First-principles data

Within SevenNet-l3i5 (machine-learned potential), cubic In4SbP3 [P-43m, no. 215] is found to have a cell volume of 230.6 Å³ and a number of formula units Z of 1.
tetragonal HfZrRh2As2 [P-4m2, no. 115] was studied in hybrid DFT (HSE06), where its cell volume equals 110.1 Å³, its number of formula units Z equals 1 and its volume per atom equals 18.34 Å³.
cubic SrF2 [Fm-3m] was studied in r2SCAN+U+rVV10, where its cell volume (Z = 4) equals 191.5 Å³.
Within DFT (r2SCAN), MnAu2Sn6 [Immm] is found to have a cell volume (Z = 2) of 442.3 Å³.
trigonal Pb3Si3C2 [P3m1, no. 156] was studied in DFT (PBEsol), where its cell volume equals 150.1 Å³, its number of atoms in the cell equals 8 and its volume per atom equals 18.76 Å³.
Within DFT (r2SCAN), tetragonal Co4NiRhIr2 [P4/mmm, no. 123] is found to have a cell volume of 99.28 Å³ and a number of atoms in the cell of 8.
Within OFR2, rhombohedral VNbMoP3 [R3, no. 146] is found to have a cell volume (hexagonal axes) of 260.7 Å³, a number of atoms in the cell of 18 and a volume per atom of 14.48 Å³.
monoclinic BaPd(NO2)4·H2O [P21/c, no. 14] was studied in DFT (r2SCAN), where its cell volume equals 879.2 Å³ and its number of formula units Z equals 4.
Zr4HfTaMo2C8 [C2/m] was studied in DFT (r2SCAN), where its cell volume equals 382.0 Å³ and its number of atoms in the cell equals 32.
tetragonal YCo4Ge6 [I-42m, no. 121] was studied in DFT (r2SCAN), where its cell volume equals 330.7 Å³ and its number of atoms in the cell equals 22.
tetragonal CsRuSiO5 [P4/nmm, no. 129] was studied in DFT (r2SCAN), where its cell volume (Z = 2) equals 307.4 Å³.
SrLaCuN2 [Cmce] was studied in DFT (r2SCAN), where its cell volume equals 717.2 Å³, its number of atoms in the cell equals 40 and its volume per atom equals 17.93 Å³.
Within hybrid DFT (HSE06), trigonal BaSrPd2Ga2 [P-3m1, no. 164] is found to have a cell volume of 157.5 Å³ and a number of formula units Z of 1.
Zr2CoSi2 [C2/m] was studied in DFT (r2SCAN), where its cell volume (Z = 4) equals 319.8 Å³.
Within PW91, cubic AgSn2 [Fm-3m, no. 225] is found to have a cell volume of 315.7 Å³, a number of formula units Z of 4 and a volume per atom of 26.31 Å³.
Within r2SCAN+rVV10, Cu2Ge2Te3 [R3] is found to have a cell volume (hexagonal axes, 42 atoms) of 1090 Å³.